Task: estimate the r²SCAN+rVV10 result for Rb<sub>2</sub>LiBS<sub>3</sub> (#5).
Answer: distance to the next valence band 0.02 eV

Q: What does r²SCAN give for TaNb3V4O20 (Pm)?
A: The distance to the next valence band is 0.01 eV.

Q: What does r²SCAN give for Na<sub>3</sub>TbHo<sub>2</sub>S<sub>6</sub> (#12)?
A: The distance to the next valence band is 0.00 eV.

Task: estimate the r²SCAN+rVV10 result for Ag<sub>2</sub>IF·H<sub>2</sub>O (#4).
Answer: distance to the next valence band 0.24 eV

Q: What does r²SCAN+rVV10 give for CsAuPSeS2 (C2/m)?
A: The distance to the next valence band is 0.09 eV.

Q: What does r²SCAN give for PdSnS (#29)?
A: The distance to the next valence band is 0.00 eV.

Task: estimate the r²SCAN result for Mg<sub>2</sub>GaVN<sub>4</sub> (#31).
Answer: distance to the next valence band 0.00 eV

Q: What does r²SCAN+rVV10 give for C<sub>8</sub>H<sub>10</sub>K<sub>4</sub>O<sub>13</sub> (#5)?
A: The distance to the next valence band is 0.00 eV.

Task: estimate the r²SCAN+rVV10 result for CsICl<sub>4</sub> (#15).
Answer: distance to the next valence band 0.02 eV

Q: What does r²SCAN give for In<sub>2</sub>GeS<sub>4</sub> (#62)?
A: The distance to the next valence band is 0.03 eV.

Task: estimate the r²SCAN+rVV10 result for TlBaPaS<sub>4</sub> (#107).
Answer: distance to the next valence band 0.29 eV

Task: estimate the r²SCAN+rVV10 result for Cs<sub>3</sub>Sb<sub>2</sub>Br<sub>3</sub>Cl<sub>6</sub> (#164).
Answer: distance to the next valence band 1.44 eV

Task: estimate the r²SCAN+rVV10 result for C<sub>6</sub>H<sub>12</sub>N<sub>2</sub>O<sub>2</sub>S (#2).
Answer: distance to the next valence band 0.11 eV

Task: estimate the r²SCAN+rVV10 result for ordered K<sub>0.25</sub>Li<sub>0.75</sub>CaCl<sub>3</sub> (#204).
Answer: distance to the next valence band 0.00 eV

Task: estimate the r²SCAN result for K<sub>2</sub>Hf(BO<sub>3</sub>)<sub>2</sub> (#166).
Answer: distance to the next valence band 0.28 eV

Task: estimate the r²SCAN+rVV10 result for Sc<sub>2</sub>S<sub>3</sub> (#164).
Answer: distance to the next valence band 0.15 eV